DFT results

[r2SCAN+rVV10] Ag2AuPS4 (C2): ρ = 5.56 g/cm³, atomization energy per atom = 3.44 eV atom⁻¹